DFT results

According to r2SCAN, rhombohedral SrRhCu2Ga4 in R-3m, #166 has a field gradient Vzz (Sr) of -0.86 ×10²¹ V/m², a field gradient's asymmetry (Sr) of 0.00, a quadrupole coupling size (Sr) of 6.36 MHz, a highest NQR line (Sr) of 1.06 MHz, a field gradient Vzz (Cu) of -0.77 ×10²¹ V/m² and a field gradient's asymmetry (Cu) of 0.00.
According to r2SCAN, cubic NiCu3 in Pm-3m, #221 has a plasma energy of 6.2 eV, a root mean square Fermi speed of 0.60 ×10⁶ m/s, a states of both spins at Fermi level of 0.46 per eV per atom, an electron phonon coupling lambda of 0.10, a transport electron phonon coupling of 0.11 and a phonon energy below which half of the transport coupling lies of 21 meV.
At the r2SCAN level, hexagonal WNiP in P-62m, #189 shows a phonon energy below which half of the resistivity at 77 K lies of 14 meV.
According to PBEsol+D3, trigonal Na2CdSTe in P3m1, #156 has an electron effective mass of 0.13 m_e.
At the r2SCAN level, the Vac(Ni)^0 defect in orthorhombic Cr2NiB2 in Immm, #71 (Ni-rich growth conditions) shows a unrelaxed formation energy of 2.22 eV and a change of net moment of 0.0 μB.
According to r2SCAN+rVV10, the 119Sn Mössbauer spectrum of K3Ag2SnCl9 in P-3m1 has an isomer shift against CaSnO3 or SnO2 (Sn) of 1.12 mm/s, a quadrupole splitting (Sn) of 0.01 mm/s, a field gradient Vzz (Sn) of -0.158 ×10²¹ V/m² and a field gradient's asymmetry (Sn) of 0.00.
At the r2SCAN level, orthorhombic Dy2SnS5 in Pbam, #55 shows a highest polar longitudinal frequency of 351 cm-1.
According to r2SCAN, rhombohedral LaSc2Ag2In2 in R-3m, #166 has an electrons per atom (filled shells, La 5d) of 1.9, a band centre from the Fermi level (filled shells, La 5d) of -1.53 eV, an electrons per atom (filled shells, La 4f) of 0.1, a band centre from the Fermi level (filled shells, La 4f) of -0.71 eV, an electrons per atom (filled shells, Sc 3d) of 1.8 and a band centre from the Fermi level (filled shells, Sc 3d) of -1.47 eV.
At the rev-vdW-DF2 level, Mg3Sn4GeO8 in Pm (at 3 GPa) shows a theoretical band gap of 0.41 eV.
At the HSE06 level, monoclinic Tl2Hg3S4 in C2/c, #15 shows a theoretical least direct gap of 2.67 eV.
At the r2SCAN level, the Ta(Zr) defect (site 2 of 3) in trigonal ordered Zr0.75Ti0.25Sb0.5As0.5 in P3m1, #156 (1 out of 12) shows a density of states within about 0.4 eV of the Fermi level of 0.361 states/eV per atom.
At the PBE0 level, CuZr7O16 in P1 shows a formation energy of -3.08 eV/atom.
At the r2SCAN level, the In(Si)–Se(Si) complex in diamond cubic Si shows a binding energy (positive if they attract) (In_Si(-1) + Se_Si(+2) → In_Si–Se_Si(+1)) of 1.56 eV and a binding energy (positive if they attract) (In_Si(-1) + Se_Si(+1) → In_Si–Se_Si(0)) of 1.17 eV.
According to LDA, a neutral Au-on-Y antisite in YAuBi2 in P4/mmm (32-atom cell) has a density of states within about 0.4 eV of the Fermi level of 0.509 states/eV per atom.
According to PBEsol, trigonal YZr2N3 in P-3m1, #164 has a phonon-limited resistivity at 300 K along the best direction of 14.72 μΩ cm, a ratio of the highest to the lowest resistivity by direction of 1.16, a phonon-limited resistivity at 77 K by Ziman's formula of 1.09 μΩ cm, a rise of the phonon-limited resistivity with temperature at 300 K of 0.453 % per K, a Drude lifetime of the electrons at 300 K of 7.9 fs and a plasma energy in PBEsol of 6.33 eV.
At the r2SCAN level, tetragonal SnC in P4_2/mnm, #136 (+1% [001] uniaxial strain, lateral dimensions fixed) shows a lowest optical phonon at the zone centre (negative if imaginary) of 51.00 cm⁻¹.
According to PBEsol+DMFT, La2PdZnAs2O2 in P-4m2 has a largest lasting moment of a d shell in the paramagnet of 0.056 μB and a largest instantaneous moment of a d shell of 0.766 μB.
According to r2SCAN+rVV10, orthorhombic Rb2CaCdSb2 in Ibam, #72 has a field gradient Vzz (Rb) of -2.19 ×10²¹ V/m², a field gradient's asymmetry (Rb) of 0.54, a quadrupole coupling size (Rb) of 7.08 MHz, a highest NQR line (Rb) of 3.71 MHz, a field gradient Vzz (Ca) of 1.75 ×10²¹ V/m² and a field gradient's asymmetry (Ca) of 0.50.
According to r2SCAN+U, tetragonal SrThV2O8 in I-4, #82 has a bulk modulus of 132 GPa.
At the r2SCAN level, orthorhombic YAl in Cmcm, #63 shows a field gradient Vzz (Y) of 1.66 ×10²¹ V/m², a field gradient's asymmetry (Y) of 0.89, a field gradient Vzz (Al) of 0.43 ×10²¹ V/m², a field gradient's asymmetry (Al) of 0.03, a quadrupole coupling size (Al) of 1.54 MHz and a highest NQR line (Al) of 0.461 MHz.
At the r2SCAN level, tetragonal CaZn2Ga2 in I4/mmm, #139 shows a field gradient Vzz (Ca) of 1.09 ×10²¹ V/m², a field gradient's asymmetry (Ca) of 0.00, a quadrupole coupling size (Ca) of 1.08 MHz, a highest NQR line (Ca) of 0.231 MHz, a field gradient Vzz (Zn) of -1.71 ×10²¹ V/m² and a field gradient's asymmetry (Zn) of 0.00.
At the r2SCAN level, trigonal Cd3Be3Se5Te in P3m1, #156 shows an electron effective mass of 0.18 m_e.
At the r2SCAN+rVV10 level, Cs4TeSe in P4/mmm shows an electron density of states mass of 0.34 m_e, an effective density of conduction states at 300 K of 5.1e+18 per cm³, a distance to the next conduction band of 0.49 eV, a hole mass of 2.7 m_e, a hole density of states mass of 5.2 m_e and an effective density of valence states at 300 K of 3e+20 per cm³.
According to r2SCAN+U, monoclinic NaCa5Ni4O12 in C2, #5 has a density of 4.40 g/cm³ and an energy above competing phases of 33 meV/atom.
At the r2SCAN level, InGa4Al in C2/m shows a formation energy of 0.08 eV/atom.
According to LDA, cubic PtSbS in P2_13, #198 (under 2 GPa pressure) has a density of states within about 0.4 eV of the Fermi level of 0.418 states/eV per atom.
According to r2SCAN, monoclinic ordered Cs0.5K0.5ZnSb0.75P0.25 in Cm, #8 has a volume of 32.0 Å³/atom.
At the r2SCAN level, BiU3N4 in P4/mmm shows a magnetisation of 0.086 T and a spin polarisation at Fermi level of 80 %.
According to PET-OMat-S (machine-learned potential), UPtP2 in P4/nmm has a lowest optical phonon at the zone centre (negative if imaginary) of 37.13 cm⁻¹.
According to r2SCAN, Sr3Ir2O9 in R-3 has a density of 7.18 g/cm³ and a cohesive energy of 5.09 eV/atom.
According to r2SCAN, monoclinic Ir2PtGe4 in C2/m, #12 has a shear modulus of 62.5 GPa, a Young's modulus of 163 GPa, a Poisson ratio of 0.30, a density of 11.5 g/cm³, a hydrostatic bulk modulus of 135 GPa and a universal anisotropy index of 0.44.
At the HSE06 level, monoclinic ordered Hf0.5Zr0.5SSe in Pm, #6 (remark: doubtful: it includes the strain energy of another functional's geometry) shows an energy relative to the Cm order of 0.005 meV/atom.